DFT results

r²SCAN+rVV10 gives triclinic C₇H₇NO₅U (P1̄) a bulk elastic modulus of 19 GPa. phonons at Γ and the response to a field (r²SCAN) predicts that monoclinic Cu₂GaAlSe₂S₂ (C2) has a static dielectric constant εs (AMSET input) of 9.5 and an effective polar phonon frequency in energy units of 39 meV. r²SCAN+U+rVV10 gives trigonal CsErMnBr₆ (P312) a conduction-band density-of-states effective mass of 2.6 m0, an effective density of states in the conduction band at 300 K of 1e+20 per cm³, a separation between the lowest conduction band and the next one of the same spin of 0.01 eV, an energy of the opposite-spin conduction band minimum above the CBM of 0.04 eV, a hole effective mass mh* of 7.3 m0 and a mh* (DOS) of 6.6 m0. DFT-HSE06 predicts that TlSrSeCl (R3m) has a computed smallest valence-to-conduction band separation at the same k-point of 3.17 eV, a computed fundamental gap including spin–orbit effects of 3.00 eV and a computed minimum vertical band gap in the presence of SOC of 3.01 eV. DFT-r2SCAN predicts that Dy3NiGaS7 (P63) (at 300 K) has a median mean free path of heat-carrying phonons of 37 nm, a thermal-conductivity-weighted median phonon group velocity of 2.2 km/s and a thermal-conductivity-weighted median phonon lifetime of 15 ps. DFT-HSE06 gives monoclinic ScNbS₄ (C2/m) a computed monolayer bandgap Eg of 0.56 eV. r²SCAN+D3(BJ)-ATM predicts that orthorhombic LaAu₂Zn₂ (Fmmm) has an atomic volume of 21 Å³ per atom. r²SCAN+U+rVV10 gives monoclinic NaTlFe₂Cl₈ (C2/m) an electric field gradient Vzz at Fe of -2.33 ×10²¹ V/m² and a (Vxx − Vyy)/Vzz at the Fe site of 0.27. DFT-r2SCAN predicts that monoclinic Bi₅Ru₂O₁₂ (C2/m) has a net spin moment of 0.0 μB per atom. r²SCAN+U gives CoCrF5 (Immm) a net spin moment of 0.0 μB per atom. r²SCAN+rVV10 with HSE06 band edges predicts that a Te vacancy defect (Vac_Te) in monoclinic Hf₂TeS₆ (C2/m) (at the allowed chemical potentials that minimize its formation energy) has a defect formation energy at the valence band maximum (q = -4) of 5.64 eV. dielectric-dependent PBE0 gives amorphous Ta0.7Si0.3O2.35 on 4H-SiC (remark: a learned potential made the glass) a computed Eg,ins of 6.187 eV. DFT-r2SCAN predicts that cubic Ti₆SnBi (Pm3̄) has a magnitude of the Ti spin magnetic moment with spin-orbit coupling of 0.71 μB and a net μ_spin (SOC) of 6.10 μB per formula unit. r²SCAN+rVV10 gives Cd12Zn3NiTe16 (Fmm2) a largest local moment of 1.32 μB, a net magnetization of 0.00 T and a ferromagnetic stabilization energy relative to the lowest competing magnetic order of -8 meV per magnetic atom. DFT-r2SCAN predicts that orthorhombic NbNi₂Rh (Pmmn) has a real part of the dielectric function at 633 nm of 11 and an imaginary relative permittivity (2nk) at 633 nm of 36. DFT-r2SCAN predicts that the tetragonal Hf₃Ge (101) surface (I4̄) has a γ_surf of 2.0 J m-2. r²SCAN+rVV10 shifted to the HSE06 gap gives monoclinic CdGaCl₅ (C2/c) a n(0) of 1.77, an ion-clamped dielectric constant of 3.12, a refractive index n (λ = 589 nm) of 1.80, a birefringence Δn at long wavelengths of 0.045, a Δn(589 nm) of 0.049 and an Abbe number of 33. HSE06 + SOC gives p-type conduction in orthorhombic AgInTeS₄ (Imma) an absolute Seebeck coefficient S(T = 600 K) at doping level N = 1e+18 cm⁻³ of 759 μV/K, an absolute Seebeck coefficient S(T = 600 K) at doping level N = 1e+19 cm⁻³ of 561 μV/K, an absolute Seebeck coefficient S(T = 600 K) at doping level N = 1e+20 cm⁻³ of 362 μV/K and an absolute Seebeck coefficient S(T = 600 K) at doping level N = 1e+21 cm⁻³ of 166 μV/K. DFT-PBEsol gives monoclinic ScTaO₄ (C2/c) ((001)-plane biaxial strain: -3.6%) a lowest q = 0 optical phonon frequency ν_opt (minus sign if imaginary) of 113.1 cm⁻¹. DFT-r2SCAN gives orthorhombic Y₂Rh₅B₄ (Fmmm) a modulus of rigidity of 96.2 GPa, a Young modulus of 249 GPa, a Poisson's coefficient ν of 0.29, a calculated density of 8.23 g cm⁻³, a K of 198 GPa and an AU of 0.29. r²SCAN+rVV10 predicts that monoclinic Rh₂OS₂ (P2₁/c) has a net spin moment of 0.0 μB per atom. PET-OMat-S (machine-learned potential) gives tetragonal Nb₂MnPt₉ (P4/mmm) a bulk elastic modulus of 224 GPa. DFT-PBEsol gives monoclinic CsSbF₄ (C2) (remark: doubtful) an orientationally averaged effective hole mass (harmonic average) of 4.752 m0. DFT-r2SCAN predicts that tetragonal Cu₂InGaSe₄ (I4̄) has a B/G ratio of 2.40, a longitudinal sound velocity vL of 4.25 km/s, a shear sound velocity of 2.20 km/s, an average sound velocity of 2.46 km/s, a TD of 257 K and a minimal lattice thermal conductivity (k_min) of 0.59 W/(m K). DFT-r2SCAN predicts that orthorhombic BaYNiS₃ (Cmcm) has a minimum Ni–S interatomic distance of 2.31 Å, a minimum Y–S interatomic distance of 2.69 Å and a minimum Ba–S interatomic distance of 3.14 Å. r²SCAN+rVV10 with HSE06 band edges predicts that Pb on In's site in zinc-blende InP (F-43m) (remark: further charges may be stable) has an unpaired-spin count for q = +1 of 0.00 and an unpaired-spin count for q = 0 of 1. r²SCAN with HSE06 band edges gives Si(100) covered by IrGe a Schottky barrier to the conduction band of 0.815 eV and a Schottky barrier to the valence band of 0.304 eV. r²SCAN+rVV10 gives tetragonal Fr₂TaAt₆ (I4/mmm) a formation energy per atom of -0.9 eV per atom. DFT-HSE06 gives C6H4CuN4O2 (P21/c) a computed smallest valence-to-conduction band separation at the same k-point of 3.24 eV. DFT-r2SCAN gives tetragonal Ta₄Rh₅Sb₅ (I4̄) (for T = 600 K) a 100 × F_cubic/F_harmonic at classical thermal displacements of 17, a percent 4-phonon contribution to τ⁻¹ of heat-carrying phonons of 4 and an off-diagonal contribution to lattice thermal conductivity in percent of 4. RPA@r²SCAN predicts that hexagonal IrGe₂ (P6/mmm) has a formation energy per atom of 0.7 eV per atom. DFT-r2SCAN gives hexagonal LaAgZn₃ (P6₃/mmc) a ρλ product along the least favorable axis of 19.0 ×10⁻¹⁶ Ω m².